We ran r2SCAN shifted to the HSE06 gap on Rb₃AcBi₂O₆ (space group P3̄m1, No. 164) and found that its direct absorption edge (α = 1 μm⁻¹) is 4.27 eV, its computed absorption threshold measured from the band-gap energy is 0.26 eV, its direct absorption edge (α = 10 μm⁻¹) is 4.32 eV, its direct-transition absorption coefficient α(589 nm) is 0.00 per μm and its ideal solar cell efficiency for a 0.5 μm thick absorber with direct absorption only is 0.0 %.

When hexagonal Cs₂NaFeF₆ (space group R3̄m, No. 166) is calculated with r2SCAN+U shifted to the HSE06 gap, the direct absorption edge (α = 1 μm⁻¹) is 6.20 eV, the computed absorption threshold measured from the band-gap energy is 0.99 eV, the direct absorption edge (α = 10 μm⁻¹) is 6.34 eV, the direct-transition absorption coefficient α(589 nm) is 0.00 per μm and the ideal solar cell efficiency for a 0.5 μm thick absorber with direct absorption only is 0.0 %.

When ordered Rb₀.₂₅K₀.₇₅F (space group Cmmm, No. 65) is calculated with r2SCAN shifted to the HSE06 gap, the direct absorption edge (α = 1 μm⁻¹) is 8.08 eV, the computed absorption threshold measured from the band-gap energy is 0.05 eV, the direct absorption edge (α = 10 μm⁻¹) is 8.88 eV, the direct-transition absorption coefficient α(589 nm) is 0.00 per μm and the ideal solar cell efficiency for a 0.5 μm thick absorber with direct absorption only is 0.0 %.

When TiSbO3Cl (space group C2/m) is calculated with r2SCAN+rVV10 shifted to the HSE06 gap, the direct absorption edge (α = 1 μm⁻¹) is 3.03 eV, the computed absorption threshold measured from the band-gap energy is 0.28 eV, the direct absorption edge (α = 10 μm⁻¹) is 3.32 eV, the direct-transition absorption coefficient α(589 nm) is 0.00 per μm and the ideal solar cell efficiency for a 0.5 μm thick absorber with direct absorption only is 3.8 %.

When KPbTbCl₆ (space group P3̄1c, No. 163) is calculated with r2SCAN+rVV10 shifted to the HSE06 gap (remark: 4f levels left out), the direct absorption edge (α = 1 μm⁻¹) is 5.72 eV, the computed absorption threshold measured from the band-gap energy is 0.12 eV, the direct absorption edge (α = 10 μm⁻¹) is 5.75 eV, the direct-transition absorption coefficient α(589 nm) is 0.00 per μm and the ideal solar cell efficiency for a 0.5 μm thick absorber with direct absorption only is 0.0 %.

We ran r2SCAN+rVV10 shifted to the HSE06 gap on NaPmIn₂I₆ (space group R3, No. 146) (remark: 4f levels left out) and found that its direct absorption edge (α = 1 μm⁻¹) is 3.35 eV, its computed absorption threshold measured from the band-gap energy is 0.10 eV, its direct absorption edge (α = 10 μm⁻¹) is 3.44 eV, its direct-transition absorption coefficient α(589 nm) is 0.00 per μm and its ideal solar cell efficiency for a 0.5 μm thick absorber with direct absorption only is 1.9 %.

When C₂₈H₂₆N₄NiO₁₀ (space group P1̄, No. 2) is calculated with r2SCAN+rVV10 shifted to the HSE06 gap, the direct absorption edge (α = 1 μm⁻¹) is 3.61 eV, the computed absorption threshold measured from the band-gap energy is 0.01 eV, the direct absorption edge (α = 10 μm⁻¹) is 5.03 eV, the direct-transition absorption coefficient α(589 nm) is 0.00 per μm and the ideal solar cell efficiency for a 0.5 μm thick absorber with direct absorption only is 0.5 %.

When KEuBr3 (space group R-3) is calculated with r2SCAN+rVV10 shifted to the HSE06 gap, the direct absorption edge (α = 1 μm⁻¹) is 3.91 eV, the computed absorption threshold measured from the band-gap energy is 0.61 eV, the direct absorption edge (α = 10 μm⁻¹) is 3.96 eV, the direct-transition absorption coefficient α(589 nm) is 0.00 per μm and the ideal solar cell efficiency for a 0.5 μm thick absorber with direct absorption only is 0.4 %.

We ran r2SCAN+U shifted to the HSE06 gap on lepidocrocite (FeO2H) (space group Cmcm) and found that its direct absorption edge (α = 1 μm⁻¹) is 3.47 eV, its computed absorption threshold measured from the band-gap energy is 0.25 eV, its direct absorption edge (α = 10 μm⁻¹) is 3.73 eV, its direct-transition absorption coefficient α(589 nm) is 0.00 per μm and its ideal solar cell efficiency for a 0.5 μm thick absorber with direct absorption only is 1.7 %.

When C₁₁H₇ClO₃ (space group P1̄, No. 2) is calculated with r2SCAN+rVV10 shifted to the HSE06 gap, the direct absorption edge (α = 1 μm⁻¹) is 4.32 eV, the computed absorption threshold measured from the band-gap energy is 0.45 eV, the direct absorption edge (α = 10 μm⁻¹) is 4.41 eV, the direct-transition absorption coefficient α(589 nm) is 0.00 per μm and the ideal solar cell efficiency for a 0.5 μm thick absorber with direct absorption only is 0.0 %.

When RbNaYCl₅ (space group C2/c, No. 15) is calculated with r2SCAN+rVV10 shifted to the HSE06 gap, the direct absorption edge (α = 1 μm⁻¹) is 6.44 eV, the computed absorption threshold measured from the band-gap energy is 0.18 eV, the direct absorption edge (α = 10 μm⁻¹) is 6.65 eV, the direct-transition absorption coefficient α(589 nm) is 0.00 per μm and the ideal solar cell efficiency for a 0.5 μm thick absorber with direct absorption only is 0.0 %.

When EuSnF₇ (space group P2₁, No. 4) is calculated with r2SCAN shifted to the HSE06 gap, the direct absorption edge (α = 1 μm⁻¹) is 5.05 eV, the computed absorption threshold measured from the band-gap energy is 0.01 eV, the direct absorption edge (α = 10 μm⁻¹) is 10.75 eV, the direct-transition absorption coefficient α(589 nm) is 0.00 per μm and the ideal solar cell efficiency for a 0.5 μm thick absorber with direct absorption only is 0.0 %.